| compound | space group | functional | magnetic moment [μB per formula unit] |
|---|---|---|---|
| BiPaO4 | P4/nmm, #129 | r2SCAN | 0.00 |
| SrLa2Sc2O7 | I4/mmm, #139 | r2SCAN | 0.00 |